[PET-MAD-S 1.6 (machine-learned potential)] Sr2ZnF6 (space group I4/mmm): unit cell volume (Z = 2) = 244.8 Å³
[rev-vdW-DF2] InAsTe (space group Pnma, orthorhombic): unit cell volume (Z = 4) = 363.0 Å³, volume per atom = 30.25 Å³
[optB86b-vdW] ytterbium hexaboride (YbB₆) (space group Pm3̄m, cubic): unit cell volume (7 atoms) = 69.58 Å³
[r2SCAN+rVV10] TaAgCu₄ (space group F4̄3m, cubic): unit cell volume (24 atoms) = 312.4 Å³
[r²SCAN] La₅Sn₃Br (space group P6₃/mcm, hexagonal): unit cell volume (Z = 2) = 575.1 Å³
[HSE] Zn4S2SeTe (space group R3m): unit cell volume (hexagonal axes) = 549.5 Å³, number of formula units Z = 3, volume per atom = 22.90 Å³
[PET-OMat-S (machine-learned potential)] Zn₅S₄Se (space group R3m, rhombohedral): unit cell volume (hexagonal axes) = 626.2 Å³, number of atoms in the cell = 30
[optB88-vdW] FeAs (space group F-43m): unit cell volume (Z = 4) = 144.6 Å³
[MS-PBEl] Ta₅Re (space group P4/mmm, tetragonal): unit cell volume = 102.6 Å³, number of formula units Z = 1, volume per atom = 17.10 Å³
[r²SCAN] Mg2In8Sn (space group C2/m): unit cell volume (Z = 2) = 576.6 Å³
[r²SCAN] NdAg₂Si₂ (space group I4/mmm, tetragonal): unit cell volume = 191.1 Å³, number of formula units Z = 2
[GGA-PBEsol] TiVGe4 (space group F222): unit cell volume = 356.2 Å³, number of atoms in the cell = 24
[optB88-vdW] Pt₂HfTe₂ (space group R3̄m, rhombohedral): unit cell volume (hexagonal axes, Z = 3) = 360.8 Å³, volume per atom = 24.05 Å³
[r2SCAN+U+rVV10] CuFe2I6Br2 (space group P-1): unit cell volume (Z = 1) = 413.2 Å³
[LDA] ZrCrAl₆ (space group P4/mmm, tetragonal): unit cell volume (Z = 1) = 122.1 Å³, volume per atom = 15.26 Å³
[GGA-PBEsol] HfZrC₂ (space group P6₃/mmc, hexagonal): unit cell volume = 99.73 Å³, number of formula units Z = 2